[N12] RhGaBr6 in C2: calculated electronic band gap = 1.6 eV